DFT results

DFT-r2SCAN predicts that F4 Nd1 Rb1 in Pnma has a unit cell volume (24 atoms) of 384.7 Å³ and a volume per atom of 16.03 Å³.